DFT results

We ran r2SCAN+rVV10 on C9H18N4O2 [P-1] and found that its mean net atomic charge of C from Bader analysis is 0.58 e, its mean net atomic charge of H from Bader analysis is 0.12 e, its mean net atomic charge of O from Bader analysis is -1.26 e and its mean net atomic charge of N from Bader analysis is -1.22 e.
When orthorhombic Ba6In5 [Immm, #71] is calculated with DFT (r2SCAN), the mean net atomic charge of Ba from Bader analysis is 1.09 e and the mean net atomic charge of In from Bader analysis is -1.31 e.